DFT results

K2Ni(CO3)2·4H2O (P21/c) was studied in HSE06, where its largest sphere-integrated Ni moment magnitude equals 1.74 μ_B.

Within HSE06, KMnP4O12 (C2/m) is found to have a largest sphere-integrated Mn moment magnitude of 3.33 μ_B.

VMgP2O7 (No. 14) was studied in HSE06, where its largest sphere-integrated V moment magnitude equals 2.28 μ_B.

Within HSE06, lithium nickel bromide (Li2NiBr4) (No. 65) is found to have a largest sphere-integrated Ni moment magnitude of 1.66 μ_B.

Within HSE06, barium iron niobium oxide (BaFe2Nb4O14) (No. 2) is found to have a largest sphere-integrated Fe moment magnitude of 4.05 μ_B.

Within HSE06, lithium barium nickel fluoride (LiBaNiF6) (No. 9) is found to have a largest sphere-integrated Ni moment magnitude of 0.85 μ_B.

sodium lithium titanium fluoride (Na2LiTiF6) (No. 14) was studied in HSE06, where its largest sphere-integrated Ti moment magnitude equals 0.71 μ_B.

Within HSE06, sodium bismuth tin bromide (Na2BiSnBr8) (No. 10) is found to have a largest sphere-integrated Sn moment magnitude of 0.22 μ_B and a largest sphere-integrated Br moment magnitude of 0.11 μ_B.

Within HSE06, SrAgC2O6 (No. 15) is found to have a largest sphere-integrated Ag moment magnitude of 0.41 μ_B.

Within HSE06, VMgTeO6 (No. 163) is found to have a largest sphere-integrated V moment magnitude of 0.79 μ_B.

Within HSE06, cesium vanadium oxide (Cs2V4O9) (No. 122) is found to have a largest sphere-integrated V moment magnitude of 0.69 μ_B.

2H-TaSe2 was studied in HSE06, where its largest sphere-integrated Ta moment magnitude equals 0.45 μ_B.

CoLi2SiO4 (No. 33) was studied in HSE06, where its largest sphere-integrated Co moment magnitude equals 2.51 μ_B.

titanium vanadium sulfide (TiV4S8) (No. 194) was studied in HSE06, where its largest sphere-integrated V moment magnitude equals 1.29 μ_B.

nickel cobalt vanadium oxide (Ni2CoV2O8) (No. 64) was studied in HSE06, where its largest sphere-integrated Co moment magnitude equals 2.60 μ_B and its largest sphere-integrated Ni moment magnitude equals 1.70 μ_B.

zinc zirconium fluoride (ZnZr2F11) (No. 15) was studied in HSE06, where its largest sphere-integrated F moment magnitude equals 0.44 μ_B.